First-principles data

crystal, space group, theory, volume per atom [A^3/atom]
Y2Ti2Si2C, I4/mmm, r²SCAN, 18.4